Calculated properties

We ran PET-OMAD-S (machine-learned potential) on trigonal Ti₁₀CuSn₆ (space group P3̄1m) and found that its cell volume is 305.1 Å³, its number of formula units Z is 1 and its volume per atom is 17.95 Å³.

When NaNbCl6 (space group R3) is calculated with r2SCAN+rVV10, the unit cell volume (hexagonal axes, Z = 3) is 631.9 Å³ and the volume per atom is 26.33 Å³.

We ran r2SCAN on ZrTiCu2Sn4 (space group P4mm) and found that its cell volume V is 154.9 Å³, its number of formula units Z is 1 and its volume per atom is 19.36 Å³.

When tetragonal Fe₂CoNiPd₄P₄ (space group I4̄2m) is calculated with optB88-vdW, the volume of the unit cell (Z = 2) is 309.4 Å³.

When monoclinic Sr₂PbBaHF₇ (space group Pm) is calculated with PBEsol, the unit cell volume (12 atoms) is 205.8 Å³ and the volume per atom is 17.15 Å³.

When half-Heusler ScAuSn (space group F-43m) is calculated with PET-OMAD-S (machine-learned potential), the unit cell volume is 264.0 Å³ and the number of formula units Z is 4.

When orthorhombic boron fluoride oxide (BOF) (space group Amm2) is calculated with r2SCAN+rVV10, the unit cell volume (Z = 2) is 61.86 Å³ and the volume per atom is 10.31 Å³.

When tetragonal ordered CdTe₀.₅S₀.₅ (space group P4̄m2) is calculated with PET-MAD-S 1.6 (machine-learned potential), the unit cell volume (4 atoms) is 120.2 Å³.

When trigonal ordered HfTe₀.₇₅Se₁.₂₅ (space group P3m1) is calculated with r2SCAN, the cell volume (12 atoms) is 347.6 Å³.

When orthorhombic TiVP (space group Pnma) is calculated with r2SCAN, the volume of the unit cell (Z = 4) is 161.4 Å³ and the volume per atom is 13.45 Å³.

We ran MACE-MPA-0 (machine-learned potential) on pyrochlore lead pyrotantalate (space group Fd3̄m) and found that its unit cell volume (Z = 8) is 1261 Å³.

We ran r2SCAN on rhombohedral CaMnC₂O₆ (space group R3̄) and found that its cell volume (hexagonal axes, Z = 3) is 335.6 Å³ and its volume per atom is 11.19 Å³.

We ran r2SCAN on orthorhombic silicon(II) oxide (SiO) (space group P222₁) and found that its unit cell volume (Z = 18) is 564.8 Å³.

We ran r2SCAN on trigonal CePt₂O₆ (space group P3̄1m) and found that its unit cell volume is 114.5 Å³, its number of atoms in the cell is 9 and its volume per atom is 12.72 Å³.

We ran r2SCAN+U on monoclinic SrGdMnRhO₆ (space group P2₁) and found that its conventional cell volume (Z = 2) is 230.2 Å³.

We ran optB88-vdW on SnGe3STe3 (space group Pm) and found that its unit cell volume is 237.6 Å³, its number of formula units Z is 1 and its volume per atom is 29.70 Å³.